First-principles data

Pb<sub>3</sub>Sn<sub>2</sub>S<sub>4</sub>Se (R3m) (+1.6% biaxial strain in (0001), no Poisson relaxation) was studied in DFT-r2SCAN (remark: doubtful), where its mean distance to the nearest neighbour equals 2.991 Å. Within DFT-HSE06, Ruddlesden-Popper SrLa<sub>2</sub>Al<sub>2</sub>O<sub>7</sub> (I4/mmm) is found to have a theoretical band gap of 4.38 eV. Within DFT-r2SCAN, Ca2Zn5Al3 (Ibam) is found to have a mean Bader basin volume (Ca) of 14.5 Å³, a mean Bader basin volume (Zn) of 22.8 Å³ and a mean Bader basin volume (Al) of 16.2 Å³. Within DFT-r2SCAN, MnNiRuGa (F-43m) (remark: metallic, and in good metals electrons carry most of the heat) is found to have a bulk over shear modulus of 2.12, a longitudinal sound speed of 5.84 km/s, a transverse sound speed of 3.14 km/s, a mean sound speed of 3.51 km/s, a Debye temperature of 447 K and a minimum lattice thermal conductivity of 1.2 W/(m K). TaNi2Pd (P4mm) was studied in DFT-r2SCAN, where its density equals 12.81 g/cm³, its energy above competing phases equals 42 meV/atom, its cohesive energy equals 5.69 eV/atom and its states at Fermi level equals 0.39 per eV per atom. TiTa<sub>5</sub>Ir<sub>2</sub> (P-4m2) was studied in DFT-r2SCAN, where its field gradient Vzz (Ti) equals 1.33 ×10²¹ V/m², its field gradient's asymmetry (Ti) equals 0.00, its quadrupole coupling size (Ti) equals 7.92 MHz and its highest NQR line (Ti) equals 1.70 MHz. Within DFT-r2SCAN, interstitial He in Hf2Se (P63/mmc) is found to have a binding energy of one added He atom of -2.92 eV, a volume that one added He atom takes up of 7.7 Å³ and a change of the cell's net moment with one He atom added of 0.00 μB. LiCrP<sub>2</sub>O<sub>7</sub> (C2) was studied in r2SCAN+U, where its hole mass (at 22° from [101]) equals 6.6 m_e and its hole mass (along b) equals 9.7 m_e. Y<sub>8</sub>AsP<sub>4</sub>S<sub>3</sub> (R-3m) was studied in DFT-r2SCAN, where its plasma frequency equals 4.58 eV, its rms Fermi velocity equals 8.38 ×10⁵ m/s, its resistivity times mean free path equals 19.9 ×10⁻¹⁶ Ω m², its lowest plasma frequency equals 4.48 eV, its highest plasma frequency equals 4.63 eV and its resistivity times mean free path along best axis equals 19.6 ×10⁻¹⁶ Ω m². KTeOF<sub>3</sub> (P4<sub>2</sub>/n) was studied in DFT-r2SCAN, where its shear modulus equals 12.8 GPa, its Young's modulus equals 32.9 GPa, its Poisson ratio equals 0.28, its density equals 3.97 g/cm³, its hydrostatic bulk modulus equals 25.3 GPa and its universal anisotropy index equals 0.45. Within r2SCAN+rVV10, Mg<sub>3</sub>BiSb (P3m1) is found to have a rms displacement along one axis at 298 K (Mg) of 0.143 Å, a rms displacement along one axis at 298 K (Bi) of 0.128 Å and a rms displacement along one axis at 298 K (Sb) of 0.121 Å. N on Se's site in MgCd4Se5 (I-4) (site 8g at 0.1 0.8 0.76) was studied in DFT-HSE06, where its transition level above valence band (+2/+1) equals 0.04 eV, its transition level below conduction band (+2/+1) equals 1.90 eV, its transition level above valence band (+1/-1) equals 0.39 eV and its transition level below conduction band (+1/-1) equals 1.55 eV.